First-principles data

IrRh3La2As4 (space group P-4m2, #115) by DFT-r2SCAN → electrons per atom (filled shells, La 5d) 2.2, band centre from the Fermi level (filled shells, La 5d) -2.83 eV, electrons per atom (filled shells, La 4f) 0.2, band centre from the Fermi level (filled shells, La 4f) -1.97 eV, electrons per atom (filled shells, Rh 4d) 8.2, band centre from the Fermi level (filled shells, Rh 4d) -2.99 eV
C12H32Br2CoO10 (space group P-1, #2) by DFT-HSE06 → theoretical least direct gap 4.87 eV
film of tetragonal digallium pentatelluride (100) on cubic gallium arsenide (111)B by r2SCAN+rVV10 with HSE06 band edges → valence offset (film less substrate) 0.103 eV, conduction offset (film less substrate) 0.292 eV
MnHfAs (space group Pnma, #62) by DFT-r2SCAN → mean Bader basin volume (Hf) 14.4 Å³, mean Bader basin volume (Mn) 13.0 Å³, mean Bader basin volume (As) 20.4 Å³
Bi2Ca2Ba (space group P-3m1, #164) by r2SCAN and r2SCAN+rVV10 → highest polar longitudinal frequency 180 cm-1
AlGaPt4 (space group Cmcm, #63) by DFT-r2SCAN → resistivity times mean free path along worst axis 21.2 ×10⁻¹⁶ Ω m²
MgAu4Al (space group C2/m) by DFT-r2SCAN → volume 16.9 Å³ per atom
MgZn2Te3 (space group Cc) by HSE06 with independent particles, at long wavelengths → long-wave birefringence by independent particles on HSE06's bands 0.006, long-wave refractive index by independent particles on HSE06's bands 2.50
K4ZnP2S8 (space group P-1) by r2SCAN+rVV10 → electron mass (at 4° from a) 0.84 m_e, electron mass (at 16° from the normal to the ac plane) 1.2 m_e, electron mass (at 16° from the normal to the ab plane) 2.7 m_e
RbWO8P2 (space group P21/c, #14) by r2SCAN+U (remark: without LO-TO splitting) → highest zone-center phonon frequency 1273 cm⁻¹
C15H13BrO5S (space group P-1, #2) by r2SCAN+rVV10 shifted to the HSE06 gap → onset of direct absorption at 1 per μm 3.80 eV, theoretical onset above band gap 0.39 eV, onset of direct absorption at 10 per μm 3.86 eV, direct absorption at 589 nm 0.00 per μm, efficiency of an ideal solar cell 0.5 μm thick by direct absorption 0.4 %
Rh2HfMg (space group P4/mmm, #123) by DFT-r2SCAN → absorption of a small sphere in water (400 to 700 nm) 20 μm²/μm³, absorption of a small sphere in water (700 to 1350 nm) 4.7 μm²/μm³
Al2Pd2Ca (space group P4/nmm, #129) by DFT-r2SCAN → states at the Fermi level per eV per atom of its element (Ca 3d) 0.40, states at the Fermi level per eV per atom of its element (Pd 4d) 0.23, states at the Fermi level per eV per atom of its element (Al 3p) 0.56
K3Na2HgF9 (space group P-3m1) by DFT-HSE06 → sizes of the largest moments within atomic spheres (Hg) 0.59 μB, sizes of the largest moments within atomic spheres (F) 0.23 μB
CsLa2NaTe4 (space group P2/m, #10), with the lattice vectors of NaLa2TlTe4 by DFT-HSE06 (remark: without LO-TO splitting) → highest zone-center phonon frequency 160 cm⁻¹
Lu2O4 (space group C2/m, #12), CB electrons by HSE06 + SOC → highest power factor over relaxation time (300 K) 37 ×10¹⁰ W/(m K² s), highest power factor over relaxation time (600 K) 62 ×10¹⁰ W/(m K² s), highest power factor over relaxation time (900 K) 77 ×10¹⁰ W/(m K² s)